DFT results

Compound	Symmetry	System	Method	Remark	Highest optical phonon frequency at Γ [1/cm]
Pb₃SnGe₄Te₈	#160	-	r2SCAN+rVV10	without LO-TO splitting	151
ZrPt2Ni	P4/mmm	-	hybrid DFT (HSE06)	without LO-TO splitting	197
Zn₂Hf₂GeO₈	#12	-	MACE-MPA-0+D3(BJ) (machine-learned potential)	without LO-TO splitting	684
Sc₄GeO₈	#12	-	DFT (PBEsol)	without LO-TO splitting	699
Cu₂CdGeSeTe₃	#8	-	DFT (PBEsol)	without LO-TO splitting	233
Pr3Au3Bi4	I-43d	-	r2SCAN+rVV10	without LO-TO splitting	138
RbH₃Cu₂S₂O₁₀	#12	-	SevenNet-0 (machine-learned potential)	not the ground state; without LO-TO splitting	3554
SrRh2B2N	I4/mmm	at 2.5 GPa	hybrid DFT (HSE06)	without LO-TO splitting	1203
In₂SiSTe₂	#156	-	DFT (r2SCAN)	without LO-TO splitting	276
Mg2Zn3Al	R-3m	+1.6% biaxial strain in the (0001) plane	PET-OMAD-S (machine-learned potential)	without LO-TO splitting	356
BaCaMo₄O₈	#38	uniaxially strained by +3.6% along [001]	DFT (PBEsol)	without LO-TO splitting	643
KGeH	#11	-	r2SCAN+rVV10	without LO-TO splitting	1759